Calculated properties

orthorhombic KNO₂ (potassium nitrite) (Amm2) was studied in DFT-PBEsol, where its cell volume equals 125.3 Å³ and its number of formula units Z equals 2.

Within DFT-PBEsol, hexagonal NaZnP (sodium zinc phosphide) (P6₃/mmc) is found to have a conventional cell volume of 118.3 Å³ and a number of atoms in the cell of 6.

TmAlO3 (Pnma) was studied in DFT-HSE06, where its cell volume V (Z = 4) equals 197.8 Å³.

tetragonal Co₂NiGa₃ intermetallic (P4/mmm) was studied in DFT-r2SCAN, where its volume of the unit cell equals 69.98 Å³ and its number of atoms in the cell equals 6.

Within PET-OMat-S (machine-learned potential), tetragonal Hf₄AlGe (hafnium aluminum germanide) (I422) is found to have a conventional cell volume of 237.6 Å³ and a number of formula units Z of 2.

monoclinic IrHgS₄ (iridium mercury sulfide) (P2/m) was studied in DFT-r2SCAN, where its unit cell volume (6 atoms) equals 118.1 Å³.

Within r2SCAN+D3(BJ), tetragonal Na₃AuI₂ (sodium gold iodide) (I4/mmm) is found to have a unit cell volume of 364.7 Å³ and a number of atoms in the cell of 12.

La3CoZn (C2/m) was studied in DFT-r2SCAN, where its cell volume (20 atoms) equals 534.2 Å³.

Within DFT-r2SCAN, BaMnO4 (Pnma) is found to have a volume of the unit cell of 364.3 Å³ and a number of formula units Z of 4.

Within r2SCAN+U, Be4NiO5 (Pca21) is found to have a unit cell volume of 596.8 Å³, a number of atoms in the cell of 80 and a volume per atom of 7.460 Å³.

Within PBE+D3(BJ), cubic cadmium monosulfide (F4̄3m) is found to have a cell volume V of 199.5 Å³ and a number of formula units Z of 4.

Within DFT-r2SCAN, monoclinic Zr₁₄N₁₉ (zirconium nitride) (C2/m) is found to have a volume of the unit cell (132 atoms) of 1766 Å³.

Within r2SCANh, orthorhombic KCu₂TaS₄ (potassium copper tantalum sulfide) (Ama2) is found to have a unit cell volume of 761.0 Å³, a number of atoms in the cell of 32 and a volume per atom of 23.78 Å³.

Within DFT-r2SCAN, hexagonal RhZnAl₂ intermetallic (P6₃/mmc) is found to have a unit cell volume (8 atoms) of 121.0 Å³.

Within PET-OMAD-S (machine-learned potential), tetragonal TaMoN (tantalum molybdenum nitride) (P4/nmm) is found to have a unit cell volume (Z = 2) of 72.74 Å³.

Within DFT-r2SCAN, Cs2K2Ge2Ta2Si2O15 (C2) is found to have a conventional cell volume (50 atoms) of 824.5 Å³.